Computed values

Within DFT (PBE), Cu2TeSe [P3m1] is found to have a cell volume of 271.8 Å³ and a number of atoms in the cell of 12. Within DFT (PBE), SnZr₃Ge₄ (tin zirconium germanide) [#215] is found to have a cell volume of 239.8 Å³ and a number of atoms in the cell of 8. Within DFT-LDA, CsTiO₆Cl [#149] is found to have a cell volume of 132.5 Å³, a number of atoms in the cell of 9 and a volume per atom of 14.72 Å³. Within r2SCAN meta-GGA, Ra₂NiIrO₆ (radium nickel iridium oxide) [#225] is found to have a cell volume (40 atoms) of 543.2 Å³ and a volume per atom of 13.58 Å³. Within r2SCAN meta-GGA, NaBaNbTcO₆ [#216] is found to have a cell volume of 509.2 Å³ and a number of atoms in the cell of 40. Within r2SCAN meta-GGA, Li₃TiO₃F [#31] is found to have a cell volume (Z = 2) of 174.1 Å³ and a volume per atom of 10.88 Å³. Al₄B₂As₃Sb₃ [#156] was studied in DFT (PBEsol), where its cell volume equals 272.8 Å³ and its number of formula units Z equals 1. Within r²SCAN+rVV10, Rh₂SnSb (rhodium tin antimonide) [#26] is found to have a cell volume of 146.6 Å³ and a number of formula units Z of 2. Heusler TiCo2Sn [Fm-3m] was studied in r2SCAN meta-GGA, where its cell volume equals 222.2 Å³ and its number of atoms in the cell equals 16. NbMo5PtAg [Pmm2] was studied in r2SCAN meta-GGA, where its cell volume (8 atoms) equals 127.4 Å³. Mg₃Zn₂S₅ (magnesium zinc sulfide) [#160] was studied in DFT (PBEsol), where its cell volume (hexagonal axes) equals 634.7 Å³ and its number of formula units Z equals 3. Within r²SCAN+rVV10, Co₂BPSe₆ [#102] is found to have a cell volume (20 atoms) of 447.8 Å³. vanadium(III) bromide [#70] was studied in r²SCAN+rVV10, where its cell volume equals 1748 Å³ and its number of atoms in the cell equals 64. Ca₂Si₅N₈ [#9] was studied in r2SCAN meta-GGA, where its cell volume (Z = 4) equals 720.6 Å³. Within DFT (PBEsol), La₂YAlO₆ (lanthanum yttrium aluminum oxide) [#148] is found to have a cell volume (hexagonal axes, 30 atoms) of 385.9 Å³. the Au-Al compound Au₄Al [#87] was studied in r2SCAN meta-GGA, where its cell volume equals 169.5 Å³, its number of atoms in the cell equals 10 and its volume per atom equals 16.95 Å³.